r2SCAN+rVV10 predicts that the Cu2HgSnTe2S2 (110) surface in #5 (S-terminated, with Cu, S and Sn beneath) has a work function of 5.9 eV.

DFT-PBEsol predicts that the Sc2Ru3Al (100) surface in #65 (t_film = 10.8 Å) has a work function of 4.3 eV.

DFT-r2SCAN gives the HfZr2Si2 (110) surface in #127 (terminated by a half-occupied layer of Si, with Zr beneath) a work function of 4.0 eV.

DFT-r2SCAN predicts that the (310) surface of tetragonal Fe2B in I4/mcm has a work function of 4.4 eV. Experimentally, Fe2B (I4/mcm) has a work function of 3.3 eV.

DFT-r2SCAN predicts that the Nb4FeP (110) surface in #124 (terminated by 0.5 Nb (out of 2 Nb), with Nb beneath) has a work function of 3.1 eV.

DFT-r2SCAN gives the CoN (100) surface in #136 a work function of 4.8 eV.

DFT-r2SCAN gives the (010) surface of Tb2Ir2Ga in C2/c a work function of 3.6 eV.

DFT-PBEsol gives the Ti5MoRu4 (110) surface in #123 (t_film = 8.6 Å) a work function of 4.6 eV.

DFT-PBEsol gives a (110)-oriented film of Ti2NbCo (film thickness ~8 Å, plane indexed on the ordered lattice, Fe replacing the outermost Co atoms) a work function of 4.2 eV.

DFT-HSE06 predicts that the BaCaZnIn (110) surface in #216 (t_film = 13.9 Å) has a work function of 2.9 eV.

DFT-r2SCAN gives the (101) surface of Pt5ZnP in P4/mmm (ending in Pt over Pt and Pt) a work function of 5.0 eV.

DFT-r2SCAN predicts that the Ti6ZnBi (111) surface in #200 (terminated by a half-occupied layer of Zn, with 3 Ti beneath) has a work function of 3.6 eV.

DFT-r2SCAN predicts that the YTcB2 (100) surface in #62 has a work function of 3.7 eV.

DFT-r2SCAN gives the quadruple perovskite SrCu3Fe4O12 (211) surface (O-terminated, with O beneath) a work function of 6.4 eV.

DFT-PBEsol predicts that the Ta3IrRh2 (101) surface in #123 (t_film = 8.3 Å) has a work function of 4.4 eV.

DFT-PBEsol gives the LuMn2Ge2 (100) surface in #139 (t_film = 3.8 Å) a work function of 4.5 eV.

DFT-r2SCAN predicts that the Ti2Mo2Ru (001) surface in #139 (terminated by a half-occupied layer of Ru, with Ti beneath) has a work function of 3.8 eV.

DFT-r2SCAN predicts that the (105) surface of Ta3Mo4 in I4/mmm has a work function of 4.4 eV.

DFT (LDA) gives the Mg3Ga (11-20) surface in #187 (t_film = 4.8 Å) a work function of 3.6 eV.

DFT-r2SCAN predicts that the (110) surface of NbW2B in P42/n has a work function of 3.9 eV.

DFT-r2SCAN gives the Zr2Se3 (001) surface in #12 a work function of 3.4 eV.

DFT-r2SCAN predicts that the AlSi2 (001) surface in #141 has a work function of 4.9 eV.

DFT-r2SCAN predicts that the SrNi2Ge (11-26) surface in #166 (spin polarization neglected) has a work function of 3.3 eV.

DFT-r2SCAN gives the Er2Rh3Ga5 (130) surface in #72 a work function of 4.0 eV.